VCa$_{2}$O$_{3}$ in No. 164 was studied in harmonic phonons (r2SCAN, with PBEsol+U's Born charges), where its harmonic phonon specific heat C$_{ph}$ at 298 K using the r2SCAN functional equals 121.8 J/(mol K).

Within PBEsol+DMFT, TaRh in P21/m is found to have a Sommerfeld coefficient γ of 3.120 mJ/(mol K²).

Pt$_{6}$Ni$_{2}$Fe in No. 136 was studied in r2SCAN meta-GGA, where its convex hull distance ΔE$_{hull}$ equals 12 meV per atom, its cohesive energy per atom equals 5.55 eV per atom, its DOS at the Fermi level equals 0.60 per eV per atom, its band-structure Sommerfeld coefficient γ$_{band}$ equals 12.69 mJ/(mol K²), its density equals 17.65 g/cm3 and its formation enthalpy with spin-orbit coupling equals -0.197 eV per atom.

Gd$_{3}$CCl$_{3}$ in No. 214 was studied in r2SCAN meta-GGA, where its heat capacity C$_{v}$ at 50 K equals 49.7 J/(mol K), its heat capacity C$_{v}$ at 100 K equals 107.1 J/(mol K), its heat capacity C$_{v}$ at 200 K equals 149.1 J/(mol K), its heat capacity C$_{v}$ at 298 K equals 162.4 J/(mol K), its heat capacity C$_{v}$ at 600 K equals 171.5 J/(mol K) and its heat capacity C$_{v}$ at 1000 K equals 173.6 J/(mol K).